DFT results

Within DFT-r2SCAN, Mg2Sn3ZnO6 (Pm) (remark: doubtful) is found to have a hole effective mass (harmonic mean over directions) of 2.396 m₀.

Within DFT-r2SCAN, HfTe (#109) is found to have a Hf 5d partial density of states at the Fermi level per eV per Hf atom of 0.090, a Te 5s partial density of states at the Fermi level per eV per Te atom of 0.001 and a Te 5p partial density of states at the Fermi level per eV per Te atom of 0.004.

Within DFT-HSE06, C<sub>12</sub>H<sub>18</sub>S<sub>6</sub> (#148) is found to have a theoretical minimum direct band gap of 4.48 eV and a theoretical energy gap including spin-orbit interaction of 4.48 eV.

Within mBEEF, VIrMn (P63/mmc) is found to have a density of electronic states g(E) within roughly 0.2 eV on either side of the Fermi level of 1.085 states/eV per atom.

Within DFT-r2SCAN, Ca<sub>3</sub>Au<sub>2</sub>Sn (#123) is found to have a nearest-neighbour bond length d(Ca–Au) of 3.12 angstrom and a nearest-neighbour bond length d(Ca–Sn) of 3.31 angstrom.

In the lab, Pt0.5Ni0.5 (alloy, disordered fcc, Fm-3m) shows a band gap of 0 eV (a metal, no gap). Within DFT-HSE06, NiPt (#2) is found to have a theoretical E<sub>gap</sub> of 0.00 eV.

chalcopyrite lithium indium telluride was studied in r²SCAN + spin-orbit coupling, where its intrinsic electrical conductivity divided by the relaxation time at 900 K equals 0.00011 ×10¹⁸ per Ω m s.

Within DFT-r2SCAN, Sc3IrAg (Cmcm) is found to have a Drude plasma energy ħΩ_p of 3.28 eV, a square root of the mean-square Fermi velocity of 3.75 ×10⁵ m/s, a resistivity–mean free path product (ρλ) of 18.1 ×10⁻¹⁶ Ω m², a smallest intraband plasma frequency of 2.24 eV, a highest plasma frequency ω<sub>p</sub> in any direction of 3.76 eV and a product of resistivity and electron mean free path along the most favourable axis of 14.2 ×10⁻¹⁶ Ω m².

Within DFT-r2SCAN, La<sub>2</sub>NiPt<sub>4</sub>Sn<sub>3</sub> (#115) is found to have a μ<sub>0M</sub> of 0.013 T and a Fermi-level spin polarization of -15 %.

Within DFT-r2SCAN, V<sub>2</sub>Ru<sub>2</sub>Ga(110) surface (#63) (8.9-Å-thick slab) is found to have a density of electronic states g(E) within roughly 0.2 eV on either side of the Fermi level of 0.728 states/eV per atom.

K<sub>4</sub>Na<sub>2</sub>Fe(HF<sub>2</sub>)<sub>3</sub>F<sub>6</sub> (#3) was studied in r²SCAN+U, where its mean atoms-in-molecules (AIM) basin volume for K equals 19.2 Å^3, its mean atoms-in-molecules (AIM) basin volume for Na equals 7.5 Å^3, its mean atoms-in-molecules (AIM) basin volume for Fe equals 7.1 Å^3, its mean atoms-in-molecules (AIM) basin volume for H equals 0.8 Å^3 and its mean atoms-in-molecules (AIM) basin volume for F equals 15.6 Å^3.

In<sub>4</sub>AlGaP<sub>2</sub>As<sub>4</sub> (#8) was studied in DFT-PBEsol, where its average volume per atom equals 25.4 A^3/atom.

CsCl-type cobalt monosilicide (#221) ((001)-plane biaxial strain: -4.5%) was studied in DFT-r2SCAN, where its average volume per atom equals 10.3 A^3/atom.

ordered Y<sub>2</sub>Se<sub>2.5</sub>S<sub>0.5</sub> (#2) was studied in DFT-r2SCAN, where its theoretical minimum vertical band gap equals 1.897 eV.

Within r²SCAN shifted to the HSE06 gap, LiLaBe2H8 (P-3) is found to have a long-wavelength refractive index of 1.95, an electronic contribution to the dielectric constant of 3.81, an index of refraction n for 589 nm light of 2.02, a zero-frequency electronic birefringence Δn(0) of 0.004, a Δn at 589 nm of 0.014 and a V<sub>d</sub> of 20.

MgY3N (Pm-3m) (-3% biaxial strain in the (001) plane) was studied in DFT-PBEsol, where its average volume per atom equals 21.5 A^3/atom.

BaIr<sub>4</sub>Si<sub>4</sub> (#87) was studied in DFT-r2SCAN, where its Ba 5d partial density of states at the Fermi level per eV per Ba atom equals 0.33, its Ir 5d partial density of states at the Fermi level per eV per Ir atom equals 0.49 and its Si 3p partial density of states at the Fermi level per eV per Si atom equals 0.17.

Fe5B6 (Cmmm) was studied in DFT-r2SCAN, where its density of states at the Fermi level equals 0.47 per eV per atom.

Within r²SCAN+rVV10, Al<sub>2</sub>GeTe(001) surface (#122) (terminated by half a layer of Al over GeTe, from the bulk band edges) is found to have a surface ionisation energy of 5.09 eV.

Within DFT-r2SCAN, CaLaAgSn (#216) is found to have an interband ε<sub>2</sub> at 0.5 eV of 28, an interband ε<sub>2</sub> at 0.75 eV of 16, an interband ε<sub>2</sub> at 1 eV of 14, an interband ε<sub>2</sub> at 1.25 eV of 19, an interband ε<sub>2</sub> at 1.5 eV of 20 and an interband ε<sub>2</sub> at 2 eV of 18.

Mn2ZnN (C2/m) was studied in DFT-r2SCAN (remark: metallic, and in good metals electrons carry most of the heat), where its B/G equals 1.28, its longitudinal acoustic velocity equals 5.62 km/s, its shear wave velocity equals 3.48 km/s, its average sound velocity equals 3.83 km/s, its Debye temp. equals 500 K and its minimum lattice thermal conductivity equals 1.3 W/(m K).

Within r²SCAN+rVV10 with HSE06 band edges, V<sub>H</sub> in beryllium hypophosphite (#92) (8b (0.01, 0.16, 0.19), μ<sub>i</sub> set by the competing phases the host would decompose into) is found to have a charge-state +1 formation energy (E<sub>F</sub> at the VB maximum) of -2.11 eV, a charge-state 0 formation energy (E<sub>F</sub> at the VB maximum) of 2.17 eV and a charge-state -1 formation energy (E<sub>F</sub> at the VB maximum) of 5.89 eV.

Ca<sub>2</sub>CuSnGeAs (#186) was studied in DFT-r2SCAN, where its average volume per atom equals 23.2 A^3/atom.

Experiment gives Ru2B3 (P63/mmc) a density of 8.32 g/cm³ (hexagonal, theoretical density from lattice). Within DFT-r2SCAN, Ru<sub>2</sub>B<sub>3</sub> (#194) is found to have a shear elastic modulus of 190 GPa, an elastic modulus of 475 GPa, a Poisson's ratio σ of 0.25, a D<sub>calc</sub> of 8.33 g/cm3, a bulk modulus B of 311 GPa and a universal anisotropy index A^U of 0.39.